Computed values

[r2SCAN+U] CuIn2GeO6 (P1): largest local spin moment inside an integration sphere = 0.72 μ_B
[DFT-r2SCAN] SnPt5Sc6 (P2/m, no. 10): Sn 5p electron count per atom (filled states) = 3.3, normalized first moment of the occupied Sn 5p projected density of states about EF = -3.28 eV